Calculated properties

compound, space group, system, functional, surface semi-local DFT ionization potential (IP) [eV], surface electron affinity at the semilocal level [eV]
UTiO5, Pbcm, (100) surface, r2SCAN+rVV10, 8.09, 6.50
zinc chloride (ZnCl2), R-3m, (0001)-oriented surface, r2SCAN+rVV10, 8.08, 3.25
InSnF3, R-3, "(0001) surface, against: CdTe", r2SCAN+rVV10, 5.12, 2.87
Li3TcO5, P-1, (001)-oriented surface, r2SCAN+rVV10, 7.57, 5.82
kesterite copper zinc germanium sulfide, -, (100)-oriented surface, r2SCAN+rVV10, 5.96, 4.72
beta-vanadyl phosphate, -, (100)-oriented surface, r2SCAN+rVV10, 8.26, 6.23
InCrO4Cl, P4/n, (001)-oriented surface, r2SCAN+rVV10, 8.45, 5.92
InAsO3, R-3, (0001)-oriented surface, r2SCAN+rVV10, 4.18, 3.47
ThRhSb, F-43m, (100)-oriented surface, r2SCAN+rVV10, 4.03, 3.13
Pb5Cr2V2O16, C2, (001) surface, r2SCAN+rVV10, 6.03, 3.60
GeAsSe, Pnna, (001)-oriented surface, r2SCAN+rVV10, 5.84, 4.01
UWO6, R-3, (01-12)-oriented surface, r2SCAN+rVV10, 8.88, 6.76